orthorhombic WNa<sub>5</sub>O<sub>4</sub>N (Cmc2<sub>1</sub>); r2SCAN; mean longitudinal optical phonon energy: 49 meV
monoclinic Ga<sub>2</sub>Se<sub>2</sub>S (Cc); r2SCAN; mean longitudinal optical phonon energy: 27 meV
monoclinic V<sub>2</sub>PdO<sub>6</sub> (C2/c); r2SCAN; mean longitudinal optical phonon energy: 86 meV
rhombohedral ScKS<sub>2</sub> (R-3m); r2SCAN; mean longitudinal optical phonon energy: 42 meV
Sr3Al3NbSi2O14 (P321); r2SCAN; mean longitudinal optical phonon energy: 61 meV
cubic ordered Ga<sub>0.25</sub>Al<sub>0.75</sub>As (P-43m); r2SCAN; mean longitudinal optical phonon energy: 44 meV